r2SCAN+U gives trigonal MnTaVO6 (space group P-31c, #163) a formation energy of -2.58 eV per atom.

DFT (PBEsol) gives the (110) monoclinic LaCN2F surface (space group P2_1/m, #11) (12.6 Å slab) a surface electron affinity of 2.57 eV.

r2SCAN+U gives RbKNpBr6 (space group P-31c) a nearest neighbours (Np–Br) of 2.78 Å, a nearest neighbours (K–Br) of 3.29 Å and a nearest neighbours (Rb–Br) of 3.46 Å.

r2SCAN meta-GGA predicts that rhombohedral KPbBiTeO6 (space group R-3, #148) has a density of 6.61 g/cm³, an energy above competing phases of 23 meV/atom and a cohesive energy of 3.89 eV/atom.

r2SCAN+rVV10 predicts that tetragonal K2ZnGeS4 (space group I-4, #82) has an energy above hull of 23 meV/atom, a cohesive energy of 3.54 eV/atom and a density of 2.92 g/cm³.

r2SCAN+rVV10 with HSE06 band edges predicts that a Br substitutional on Se (Br_Se) in orthorhombic BaB2Se4 (space group Cccm, #66) (8l Wyckoff site, x = 0.25, y = 0.89, z = 0, chemical potential limit most favouring the defect) has a formation energy with Fermi level in mid gap of 1.77 eV.

r2SCAN with spin–orbit coupling predicts that electron carriers in hexagonal zinc monoxide (ZnO) (space group P6_3mc, #186) has a Seebeck coefficient at 600 K (doping 1e+18 per cm³) of -371 μV/K and a Seebeck coefficient at 600 K (doping 1e+19 per cm³) of -188 μV/K.

r2SCAN meta-GGA gives NiRh4ZnGa2 (space group P4/mmm) an interband ε2 (0.5 eV) of 27, an interband ε2 (0.75 eV) of 26, an interband ε2 (1 eV) of 41, an interband ε2 (1.25 eV) of 33, an interband ε2 (1.5 eV) of 30 and an interband ε2 (2 eV) of 24.

r2SCAN meta-GGA predicts that half-Heusler ZrIrAs (calculated at 600 K) has a median free path (heat carriers) of 24 nm, a median speed (heat carriers) of 2.4 km/s and a median lifetime (heat carriers) of 7.5 ps.

r2SCAN+rVV10 with HSE06 band edges predicts that hexagonal Mg(0001) on top of tetragonal SrHCl(001) (remark: this method failed a lab check: a barrier's change between two metals on one substrate) has an electron barrier of 1.80 eV and a hole barrier of 3.24 eV.

r2SCAN meta-GGA predicts that half-Heusler YNiBi (space group F-43m) (remark: signs depend on the cell's orientation) has an electrons' part of the Pockels coefficient (r41) of 8.12 pm/V.

r2SCAN meta-GGA gives K5TlF6 (space group C2/m) a r2SCAN gap without the coupling of 5.25 eV.